Computed values

When Sb2Se2S (space group Pnma, #62) (temperature: 900, bands: hse06, carriers: electrons, doping: 19) is calculated with strained cells' levels (r2SCAN, without spin-orbit coupling), the electrons' deformation potential is 2.6 eV.
We ran strained cells' levels (r2SCAN, without spin-orbit coupling) on SnGa4Sb2Se (space group I-42m, #121) and found that its electrons' deformation potential is 6.5 eV.
When lanthanum phosphide (LaP) (space group P63/mmc, #194) is calculated with strained cells' levels (r2SCAN, without spin-orbit coupling), the electrons' deformation potential is 4.9 eV.
When stannite-type CdCu2SiTe4 is calculated with strained cells' levels (r2SCAN, without spin-orbit coupling), the electrons' deformation potential is 4.7 eV.